Calculated properties

compound  space group  functional  result
Zn3V2O8  C2/c  r2SCAN  occupation n_3d per Zn atom 9.9; centroid of the occupied Zn 3d PDOS (E_VBM = 0) -4.20 eV; occupation n_3d per V atom 2.9; centroid of the occupied V 3d PDOS (E_VBM = 0) -3.18 eV; occupation n_2p per O atom 5.0; centroid of the occupied O 2p PDOS (E_VBM = 0) -2.43 eV
TaNi2TeSe  Pnma  r2SCAN+rVV10  occupation n_3d per Ni atom 8.8; Ni 3d-band center vs. E_F (occupied states) -2.40 eV; occupation n_5d per Ta atom 4.0; Ta 5d-band center vs. E_F (occupied states) -3.24 eV; occupation n_5s per Te atom 1.8; Te 5s-band center vs. E_F (occupied states) -11.95 eV
YScP (yttrium scandium phosphide)  #139  r2SCAN  occupation n_4d per Y atom 2.2; Y 4d-band center vs. E_F (occupied states) -2.24 eV; occupation n_3d per Sc atom 2.0; Sc 3d-band center vs. E_F (occupied states) -1.63 eV; occupation n_3p per P atom 4.0; P 3p-band center vs. E_F (occupied states) -3.64 eV
Zr-Pb compound Zr5Pb3  #193  r2SCAN  occupation n_4d per Zr atom 3.1; Zr 4d-band center vs. E_F (occupied states) -1.67 eV; occupation n_6s per Pb atom 1.4; Pb 6s-band center vs. E_F (occupied states) -9.43 eV; occupation n_6p per Pb atom 3.0; Pb 6p-band center vs. E_F (occupied states) -2.79 eV
Ca-Mg-Sn compound Ca3Mg2Sn4  #12  r2SCAN  occupation n_5s per Sn atom 1.6; Sn 5s-band center vs. E_F (occupied states) -7.47 eV; occupation n_5p per Sn atom 3.8; Sn 5p-band center vs. E_F (occupied states) -2.22 eV
ZrPt9In2  P4/mmm  r2SCAN  occupation n_4d per Zr atom 2.9; Zr 4d-band center vs. E_F (occupied states) -3.64 eV; occupation n_5d per Pt atom 9.0; Pt 5d-band center vs. E_F (occupied states) -3.27 eV; occupation n_5s per In atom 1.2; In 5s-band center vs. E_F (occupied states) -6.29 eV
MnIn2HfO6 (manganese indium hafnium oxide)  #146  r2SCAN+U  occupation n_5d per Hf atom 1.7; centroid of the occupied Hf 5d PDOS (E_VBM = 0) -4.24 eV; occupation n_2p per O atom 5.0; centroid of the occupied O 2p PDOS (E_VBM = 0) -3.19 eV
Sr4FeRh2O9 (strontium iron rhodium oxide)  #150  r2SCAN+U  occupation n_3d per Fe atom 5.7; centroid of the occupied Fe 3d PDOS (E_VBM = 0) -6.02 eV; occupation n_4d per Rh atom 7.1; centroid of the occupied Rh 4d PDOS (E_VBM = 0) -3.13 eV; occupation n_2p per O atom 5.1; centroid of the occupied O 2p PDOS (E_VBM = 0) -3.24 eV
RbTlHg2Se4  I222  r2SCAN+rVV10  occupation n_4p per Rb atom 6.0; centroid of the occupied Rb 4p PDOS (E_VBM = 0) -9.69 eV; occupation n_6s per Tl atom 1.2; centroid of the occupied Tl 6s PDOS (E_VBM = 0) -5.82 eV; occupation n_6p per Tl atom 1.6; occupation n_5d per Hg atom 9.9
InGa2AlO6 (indium gallium aluminum oxide)  #15  r2SCAN  occupation n_4p per Ga atom 0.8; centroid of the occupied Ga 4p PDOS (E_VBM = 0) -3.62 eV; occupation n_3p per Al atom 0.6; centroid of the occupied Al 3p PDOS (E_VBM = 0) -3.69 eV; occupation n_2p per O atom 5.0; centroid of the occupied O 2p PDOS (E_VBM = 0) -2.61 eV
Sr2MnSnCl8  P2/m  r2SCAN+U+rVV10  occupation n_3d per Mn atom 5.2; centroid of the occupied Mn 3d PDOS (E_VBM = 0) -3.11 eV; occupation n_5s per Sn atom 2.0; centroid of the occupied Sn 5s PDOS (E_VBM = 0) -4.42 eV; occupation n_5p per Sn atom 1.3; occupation n_3p per Cl atom 5.7
KNa2MgH5 (potassium sodium magnesium hydride)  #71  r2SCAN  occupation n_3p per K atom 6.0; centroid of the occupied K 3p PDOS (E_VBM = 0) -13.29 eV; occupation n_1s per H atom 1.6; centroid of the occupied H 1s PDOS (E_VBM = 0) -1.69 eV
C13H14ClNO7S  #2  r2SCAN+rVV10  occupation n_2p per N atom 3.9; centroid of the occupied N 2p PDOS (E_VBM = 0) -3.32 eV; occupation n_3p per S atom 1.6; centroid of the occupied S 3p PDOS (E_VBM = 0) -6.89 eV; occupation n_3p per Cl atom 5.1; centroid of the occupied Cl 3p PDOS (E_VBM = 0) -2.60 eV
MnIrZn2  I4/mmm  r2SCAN  occupation n_3d per Mn atom 5.6; Mn 3d-band center vs. E_F (occupied states) -3.33 eV; occupation n_5d per Ir atom 8.5; Ir 5d-band center vs. E_F (occupied states) -2.76 eV; occupation n_3d per Zn atom 10; Zn 3d-band center vs. E_F (occupied states) -7.58 eV
La2Ir3AuAs4 (lanthanum iridium gold arsenide)  #115  r2SCAN  occupation n_5d per La atom 2.2; La 5d-band center vs. E_F (occupied states) -2.96 eV; occupation n_4f per La atom 0.2; La 4f-band center vs. E_F (occupied states) -1.85 eV; occupation n_5d per Ir atom 7.9; Ir 5d-band center vs. E_F (occupied states) -3.00 eV
PdPt3Ge4 (palladium platinum germanide)  #6  r2SCAN  occupation n_4p per Ge atom 2.7; Ge 4p-band center vs. E_F (occupied states) -4.54 eV
Ca-La-Tl compound Ca5LaTl6  #65  r2SCAN  occupation n_5d per La atom 2.2; La 5d-band center vs. E_F (occupied states) -2.10 eV; occupation n_4f per La atom 0.1; La 4f-band center vs. E_F (occupied states) -1.06 eV; occupation n_6s per Tl atom 1.6; Tl 6s-band center vs. E_F (occupied states) -6.65 eV
C8H20AlN3  #2  r2SCAN+rVV10  occupation n_2p per C atom 3.2; centroid of the occupied C 2p PDOS (E_VBM = 0) -4.92 eV
B1 Cu1 H1 O12 S3  #2  r2SCAN+U  occupation n_3p per S atom 1.3; centroid of the occupied S 3p PDOS (E_VBM = 0) -6.65 eV; occupation n_2p per O atom 4.8; centroid of the occupied O 2p PDOS (E_VBM = 0) -3.29 eV
C10H10Cl4I2N2O2U  #12  r2SCAN+rVV10  occupation n_5p per I atom 4.8; centroid of the occupied I 5p PDOS (E_VBM = 0) -0.99 eV; occupation n_3p per Cl atom 5.5; centroid of the occupied Cl 3p PDOS (E_VBM = 0) -1.32 eV
Sr-Pd-Cu compound Sr2Pd5Cu5  #47  r2SCAN  occupation n_4d per Pd atom 9.5; Pd 4d-band center vs. E_F (occupied states) -2.60 eV; occupation n_3d per Cu atom 9.8; Cu 3d-band center vs. E_F (occupied states) -2.45 eV
Zr-W-Zn compound Zr4WZn3  #123  r2SCAN  occupation n_4d per Zr atom 3.4; Zr 4d-band center vs. E_F (occupied states) -1.66 eV; occupation n_5d per W atom 5.1; W 5d-band center vs. E_F (occupied states) -1.53 eV; occupation n_3d per Zn atom 9.9; Zn 3d-band center vs. E_F (occupied states) -7.15 eV
B1 La1 O3  #2  r2SCAN  occupation n_2p per O atom 4.8; centroid of the occupied O 2p PDOS (E_VBM = 0) -2.25 eV
Pd-Pt-Cu compound Pd7PtCu4  #2  r2SCAN  occupation n_4d per Pd atom 9.4; Pd 4d-band center vs. E_F (occupied states) -2.61 eV; occupation n_5d per Pt atom 9.0; Pt 5d-band center vs. E_F (occupied states) -3.05 eV; occupation n_3d per Cu atom 9.8; Cu 3d-band center vs. E_F (occupied states) -2.05 eV